Q: What does DFT-PBEsol give for CdCoOS (space group P4/nmm) (remark: another spin order may be lower)?
A: The magnetic moment per formula unit is 0.86 μB.

Q: What does HSEsol give for RhCo3Ni2Al6 (space group C2/m, no. 12) (remark: another spin order may be lower)?
A: The magnetic moment per formula unit is 3.59 μB.

Task: estimate the r2SCAN+rVV10 result for LaSc3Te6 (space group P21/c, no. 14).
Answer: magnetic moment per formula unit 0.00 μB

Task: estimate the DFT-HSE06 result for HfVO4 (space group P2/c, no. 13) (remark: other calculations of this phase find no net moment).
Answer: magnetic moment per formula unit 1.00 μB

Q: What does DFT-r2SCAN give for MoMnB3 (space group Cmcm, no. 63)?
A: The magnetic moment per formula unit is 2.04 μB.

Q: What does AM05 give for MgCdHf2Re4Fe4 (space group P1, no. 1) (remark: another spin order may be lower)?
A: The magnetic moment per formula unit is 4.37 μB.

Task: estimate the DFT-r2SCAN result for Ca3Ag7Ga2 (space group R-3m, no. 166).
Answer: magnetic moment per formula unit 0.00 μB

Q: What does DFT-r2SCAN give for Ba35GdGe15AsO4 (space group Pm, no. 6) (remark: the magnetic order is undecided)?
A: The magnetic moment per formula unit is 9.00 μB.

Task: estimate the r2SCAN+U result for BaBi3Fe3TiO12 (space group R3).
Answer: magnetic moment per formula unit 0.00 μB

Task: estimate the r2SCAN+rVV10 result for RhV3Te8 (space group C2/m, no. 12).
Answer: magnetic moment per formula unit 0.00 μB

Q: What does r2SCAN+rVV10 give for La6IrTe2 (space group P-62m, no. 189)?
A: The magnetic moment per formula unit is 0.5 μB.

Task: estimate the r2SCAN+U result for quadruple perovskite AgCu3V4O12.
Answer: magnetic moment per formula unit 0.00 μB

Q: What does DFT-r2SCAN give for MgPd2 (space group Fd-3m, no. 227)?
A: The magnetic moment per formula unit is 0.00 μB.

Task: estimate the vdW-DF2 result for MgCu2-type ZrZn2.
Answer: magnetic moment per formula unit 0.80 μB

Task: estimate the r2SCAN+U result for LaNpO2Cl2 (space group P4mm, no. 99).
Answer: magnetic moment per formula unit 4.00 μB

Task: estimate the DFT-r2SCAN result for Na2Mn6AgO12 (space group P-3, no. 147) (remark: another spin order may be lower).
Answer: magnetic moment per formula unit 21.0 μB